At the r2SCAN+rVV10 level, a neutral Se vacancy in Pt2S2SeTe (P2/m) (24-atom cell) shows a density of states within about 0.4 eV of the Fermi level of 0.322 states/eV per atom.
According to LDA (VWN), TiCuAg (P6_3/mmc, no. 194) has a density of states within about 0.4 eV of the Fermi level of 0.766 states/eV per atom.
According to HSE06, Hf substituting for Zr in Zr2AuB2 (Cmmm) (1 in 12) has a density of states within about 0.4 eV of the Fermi level of 0.377 states/eV per atom.
At the r2SCAN level, neutral antisite Cu on the Al sublattice (Cu_Al) in PtNi2CuAl4 (Pmmm, no. 47) (32-atom supercell) shows a density of states within about 0.4 eV of the Fermi level of 0.344 states/eV per atom.
At the HISS level, VMo (P4/nmm) (2 + 2 superlattice) shows a density of states within about 0.4 eV of the Fermi level of 0.697 states/eV per atom.
According to LDA, a neutral Sn-on-In antisite in Ni3InSnS2 (R-3m) (28-atom cell) has a density of states within about 0.4 eV of the Fermi level of 0.529 states/eV per atom.
At the HSE06 level, Fe3PtNi4 (R-3m, no. 166) (remark: doubtful: the cells may be in different spin or electronic states, so their differences needn't come from the stated change) shows a density of states within about 0.4 eV of the Fermi level of 0.353 states/eV per atom, a spin polarisation near the Fermi level of -52.29 % and a largest spin moment on one atom of 3.297 μB.
According to LDA, TaNb5P6 (Amm2) has a density of states within about 0.4 eV of the Fermi level of 0.359 states/eV per atom.
According to AM05, WV2 (I4_1/amd, no. 141) has a density of states within about 0.4 eV of the Fermi level of 0.655 states/eV per atom.
According to PBEsol, N substituting for O (N_O) (next to 1 Hf and 2 Nb) in HfNb2VO8 (Cmmm, no. 65) (1 out of 16) has a density of states within about 0.4 eV of the Fermi level of 0.370 states/eV per atom, a spin polarisation near the Fermi level of 74.04 %, a net spin moment of the cell of 4.782 μB and a largest spin moment on one atom of 1.507 μB.
According to r2SCAN, a neutral Zn vacancy defect (Vac_Zn) (4-fold site) in MgLa2Zn3Al4 (P-4m2, no. 115) (30-atom supercell) has a density of states within about 0.4 eV of the Fermi level of 0.395 states/eV per atom.
According to r2SCAN+rVV10, Mg substituting for Zn (Mg_Zn) in ZnIn7 (Fm-3m, no. 225) (1 out of 4) (remark: doubtful) has a density of states within about 0.4 eV of the Fermi level of 0.494 states/eV per atom.
According to HSE06, Ti2Ni2Cu2InAl (P-4m2, no. 115) has a density of states within about 0.4 eV of the Fermi level of 0.355 states/eV per atom.
At the HSE06 level, LaPd4Se2 (P42/mnm) shows a density of states within about 0.4 eV of the Fermi level of 0.358 states/eV per atom.
At the MS-PBEl level, Hf3Zr2TiAg6 (Cmm2, no. 35) shows a density of states within about 0.4 eV of the Fermi level of 0.527 states/eV per atom.
At the MS-PBEl level, cubic BaNbO3 (remark: doubtful) shows a density of states within about 0.4 eV of the Fermi level of 0.287 states/eV per atom.
According to PBEsol, a neutral Hf interstitial in Y2HfPt3Si4 (P-4m2) (30-atom cell) has a density of states within about 0.4 eV of the Fermi level of 0.452 states/eV per atom.
According to LDA, Cu2SiSe4 (I-42m, no. 121) has a density of states within about 0.4 eV of the Fermi level of 0.678 states/eV per atom.
At the rVV10 level, Sn3Ge2Se10 (P-3m1, no. 164) shows a density of states within about 0.4 eV of the Fermi level of 0.348 states/eV per atom.
At the SCAN+rVV10 level, Ag substituting for Ta (Ag_Ta) in Ta3Sn (Pm-3n, no. 223) (1 out of 24) shows a density of states within about 0.4 eV of the Fermi level of 0.776 states/eV per atom.
At the r2SCAN level, Mn2IrCo2PtGa2 (P-4m2) shows a density of states within about 0.4 eV of the Fermi level of 0.447 states/eV per atom, a spin polarisation near the Fermi level of 17.38 % and a largest spin moment on one atom of 3.540 μB.
According to HSE06, neutral antisite Ru on the Al sublattice (Ru_Al) (11-fold site) in TiRuAl5 (P4/mmm, no. 123) (28-atom supercell) has a density of states within about 0.4 eV of the Fermi level of 0.359 states/eV per atom.
At the PBEsol level, TcPdO4 (P2_1/c, no. 14) ((001) in-plane biaxial strain of -1.5%) shows a density of states within about 0.4 eV of the Fermi level of 0.527 states/eV per atom, an energy relative to the unstrained cell of 4.376 meV/atom and a mean in-plane stress, positive in tension of -4.076 GPa.
According to r2SCAN+rVV10, a neutral O interstitial in Zr2Ta3WC6 (P-3m1) (36-atom cell) has a density of states within about 0.4 eV of the Fermi level of 0.293 states/eV per atom.
According to mBEEF, VMo2TaS8 (Pmm2, no. 25) (shear strain of +4.5% between the [010] and [100] directions) has a density of states within about 0.4 eV of the Fermi level of 0.460 states/eV per atom.
According to rVV10, PtTiNb2S8 (P3m1, no. 156) ((0001) in-plane biaxial strain of +1.2%) has a density of states within about 0.4 eV of the Fermi level of 0.443 states/eV per atom, an energy relative to the unstrained cell of 3.130 meV/atom and a mean in-plane stress, positive in tension of 1.992 GPa.
According to HSE06, anti-NiAs-type niobium nitride has a density of states within about 0.4 eV of the Fermi level of 0.150 states/eV per atom.
According to TASK, Sn3CdTe4 (Cmmm, no. 65) has a density of states within about 0.4 eV of the Fermi level of 0.101 states/eV per atom.
At the SOGGA11 level, C28H15N5 (P-1, no. 2) (at 2 GPa) shows a density of states within about 0.4 eV of the Fermi level of 0.102 states/eV per atom.
At the OFR2 level, Sc2Pt8As (P4/mmm, no. 123) shows a density of states within about 0.4 eV of the Fermi level of 0.399 states/eV per atom.
At the MGGAC level, Au3In5Sn (P3m1, no. 156) shows a density of states within about 0.4 eV of the Fermi level of 0.336 states/eV per atom.
According to optB88-vdW, Au substituting for Pt (6-fold site) in La3Pt4Ga4 (C2/m) (1 in 12) has a density of states within about 0.4 eV of the Fermi level of 0.514 states/eV per atom.